| formula | space group | functional | average DOS within approximately ±0.4 eV of the Fermi level [states/eV per atom] |
|---|---|---|---|
| La₅InAl₄ | No. 123 | hybrid DFT (HSE06) | 0.323 |